Formula  Method  Remark  Log10 of the doping limit per cm³
CuGaSe2, doped with 10^19.6 cm⁻³ Be, grown at 950 °C with anion share 1 and copper share 1  HSE (33% exact exchange) defect energies with mass action  in holes, at the solubility limit  20.20
crystal of SnS with sodium doping of 10^18.85 per cm³, thermally annealed at 275 °C following 300 °C growth at anion share 1 under hydrogen at 10^−2.5 bar  VASP (PBEsol with hybrid band edges)  hydrogen from H2 or its compound with the anion, whichever gives it the lower chemical potential; in holes, at the solubility limit  19.70
germanium containing 10^20.01 gallium atoms per cm³ and grown at 840 °C  VASP (PBEsol with hybrid band edges)  in holes, at the solubility limit  20.62